## Al2(HPO3)3 in P63/m, at 300 K
DFT (r2SCAN) results
median speed of the phonons responsible for heat conduction along the hardest heat-flow direction: 2.1 km s⁻¹
median relaxation time of heat-carrying phonons along the lowest-κ direction: 19 ps

## Sn$_{5}$Ni$_{6}$Y$_{3}$ in Immm
DFT (r2SCAN) results
volume: 18.2 Å³ per atom

## CoP$_{4}$O$_{12}$ in P$\bar{1}$
r²SCAN+U results
magnetization: 0.056 T

## PtTeS/PtS$_{2}$ heterobilayer
r²SCAN+rVV10 with HSE06 band edges results
CBM of PtTeS relative to PtS$_{2}$: -0.919 eV

## YTmK$_{2}$O$_{4}$ in P2/m
r²SCAN shifted to the HSE06 gap results
refractive index at 589 nm normal to the ab plane: 1.77
refractive index at 589 nm for light polarized along b: 1.84
refractive index for 589 nm light polarised parallel to the a-axis: 1.84

## Na$_{6}$S$_{2}$O$_{8}$ClF in Fm$\bar{3}$m
DFT (r2SCAN) results
m$_{e}$*: 0.56 m0

## SnMgPr in I4/mmm, 119Sn Mössbauer resonance
DFT (r2SCAN) results
tin isomer shift referenced to SnO$_{2}$ or CaSnO$_{3}$: 1.91 mm/s
Mössbauer quadrupole splitting of tin: -0.57 mm/s
EFG tensor eigenvalue V$_{zz}$ for Sn: 6.88 ×10²¹ V/m²
η of the EFG at Sn: 0.00

## MgNiCo5O12 in P1
r²SCAN+U+rVV10 results
hole mass m$_{h}$ at 13° off the b-axis: 7.1 m0
hole effective mass at 16° from the a* axis: 7.6 m0

## RuAl on 6H-SiC(0001)
DFT (r2SCAN) results
interfacial energy γ: 2.15 J m⁻²

## PbHfO3 in R-3, (0001) surface
DFT (r2SCAN) results
E$_{surf}$: 0.04 J m⁻²

## calcium oxyapatite (Ca$_{10}$O$_{25}$P$_{6}$)
hybrid DFT (HSE06) results
calculated band gap E$_{g}$: 4.42 eV

## CaLiRbBr$_{4}$ in P2$_{1}$/m
r²SCAN+rVV10 results
m$_{e}$*: 0.41 m0

## InI3 in P-3, temperature: 300
DFT (r2SCAN) results
c-axis lattice thermal conductivity at 300 K from the Boltzmann transport equation with r2SCAN: 0.39 W/m·K

## Ga$_{4}$Zn$_{2}$Zr$_{3}$ in C2/m
DFT (r2SCAN) results
distance between the nearest zinc and gallium atoms: 2.43 Å
distance between the nearest zirconium and gallium atoms: 2.90 Å

## Lu$_{3}$Se$_{4}$O$_{12}$F in P6$_{3}$, T = 300 K
DFT (r2SCAN) results
a-axis lattice thermal conductivity: 0.91 W/m·K
κ$_{ph}$ ∥ b: 0.91 W/m·K
lattice thermal conductivity along the c axis: 1.8 W/m·K

## orthorhombic TiB(210) on orthorhombic TiSi(001)
r²SCAN+rVV10 results
work of separation: 3.69 J m⁻²
shortest distance across the interface: 2.00 Å
ΔΦ (TiB relative to TiSi): 0.341 eV